DFT results

r2SCAN run on CaCd2O3 in P-3m1 finished: cell volume V = 80.18 Å³, number of atoms in the cell = 6, volume per atom = 13.36 Å³
HSE06+D3(BJ) run on SiS in Cmc21, #36 finished: cell volume (8 atoms) = 170.6 Å³
EAM (force field) run on Au4Ti in I4/m, #87 finished: unit cell volume (Z = 2) = 174.2 Å³, volume per atom = 17.42 Å³
r2SCAN run on NaPt3H4 in Pm-3n finished: cell volume = 153.3 Å³, number of formula units Z = 2
LDA run on Zr30BeIn4CBi18 in P31m, #157 finished: volume of the conventional unit cell = 1155 Å³, number of atoms in the cell = 54
r2SCAN run on Ti2HfBa3O9 in P-3m1, #164 finished: unit cell volume = 199.8 Å³, number of formula units Z = 1
r2SCAN run on Na3AgY4CdF18 in P3 finished: volume of the conventional unit cell (27 atoms) = 329.7 Å³
PBE+U run on V4Cu3SrO12 in C2/m, #12 finished: cell volume V (Z = 2) = 412.4 Å³
PBEsol run on PuGa in I4/mmm finished: unit cell volume (16 atoms) = 323.8 Å³, volume per atom = 20.24 Å³
HSE06 run on H8N2ClF in F-43m finished: conventional cell volume = 383.8 Å³, number of atoms in the cell = 48
r2SCAN+D3(BJ)-ATM run on AlAgLaSi2 in I4mm, #107 finished: unit cell volume (10 atoms) = 198.4 Å³
PBEsol run on Ti4Mn3Fe in I4/mmm finished: unit cell volume = 402.8 Å³, number of formula units Z = 4
r2SCAN run on BiSbS3 in R3m, #160 finished: cell volume (hexagonal axes, Z = 3) = 395.2 Å³
r2SCAN run on Ga2Ca5Si in I4/mcm, #140 finished: volume of the unit cell (Z = 4) = 900.2 Å³
MACE-MPA-0 (machine-learned potential) run on Fe2CaSi4O12 in C2, #5 (remark: not the ground state) finished: unit-cell volume (Z = 2) = 446.6 Å³
MACE-MPA-0 (machine-learned potential) run on In2ClBr in P4/mmm, #123 finished: conventional cell volume = 124.2 Å³, number of formula units Z = 1
r2SCAN run on Bi2Ga4O9 in Pbam finished: unit cell volume (30 atoms) = 392.7 Å³, volume per atom = 13.09 Å³
PBEsol run on LiScSSe in R3m, #160 finished: unit cell volume (hexagonal axes) = 247.6 Å³, number of formula units Z = 3
r2SCAN run on Sc2Sr2BaO6 in I4/mmm, #139 finished: volume of the unit cell (Z = 2) = 347.2 Å³, volume per atom = 15.78 Å³
optB88-vdW run on RhNi2Sn in P4/mmm finished: cell volume = 55.73 Å³, number of formula units Z = 1
r2SCAN run on WZnBa2O6 in Fm-3m, #225 finished: cell volume (Z = 4) = 537.2 Å³
HSE06 run on ordered ZnS0.5Se0.5 in I-42d, #122 finished: cell volume V = 344.0 Å³, number of atoms in the cell = 16
TPSSh run on chalcopyrite AlCuS2 finished: cell volume V (16 atoms) = 297.0 Å³
PBE run on Ga6P3As2Sb in P3m1, #156 finished: volume of the unit cell (Z = 1) = 278.8 Å³, volume per atom = 23.24 Å³
PBEsol run on Sn3C in P-3m1, #164 finished: volume of the conventional unit cell = 184.0 Å³, number of formula units Z = 2
PBEsol run on HfSnO4 in R-3m finished: cell volume V (hexagonal axes) = 194.7 Å³, number of formula units Z = 3
r2SCAN run on ZrSi6 in C2/m, #12 finished: unit-cell volume = 547.7 Å³, number of atoms in the cell = 28
SevenNet-l3i5 (machine-learned potential) run on Hf4Ga2GeC in P-3m1 finished: cell volume (Z = 1) = 144.3 Å³
SevenNet-l3i5 (machine-learned potential) run on NiCoBaAs2 in I-4m2, #119 finished: cell volume V (Z = 2) = 203.4 Å³
r2SCAN run on NaScS2 in I41/amd finished: unit cell volume (16 atoms) = 313.6 Å³, volume per atom = 19.60 Å³
PBEsol run on Al3Zn3Hf in R-3m, #166 finished: conventional cell volume (hexagonal axes, Z = 3) = 370.6 Å³
r2SCAN run on Au2Ge5 in Pmma finished: volume of the conventional unit cell = 301.6 Å³, number of atoms in the cell = 14